Calculated properties

Ca4As3 [Pbam] / r2SCAN+rVV10 with HSE06 band edges / n-type doping limit (E_CBM − EF) -0.48 eV